Computed values

TiNb5Co6 (Immm) by r2SCAN => unit cell volume 346.3 Å³, number of atoms in the cell 24, volume per atom 14.43 Å³
MnFe2Pd2Ni7 (P4mm) by PET-OMat-S (machine-learned potential) => conventional cell volume (12 atoms) 143.7 Å³
PaRhPb (F-43m) by r2SCAN => volume of the conventional unit cell (12 atoms) 291.0 Å³
Ba2ZrNb2O9 (P63/mmc) by HSE06 => unit-cell volume 429.0 Å³, number of formula units Z 2, volume per atom 15.32 Å³
RuNiAl2 (P4/mmm) by PBE => volume of the conventional unit cell 51.60 Å³, number of formula units Z 1
Pb7O4(BO3)Br3 (C2/c) by vdW-DF3-opt2 => volume of the unit cell (144 atoms) 3089 Å³
SrZnSn5 (C2/m) by r2SCAN => conventional cell volume 863.0 Å³, number of formula units Z 4, volume per atom 30.82 Å³
NaBF4 (C222_1) by PBE => volume of the unit cell 521.8 Å³, number of formula units Z 4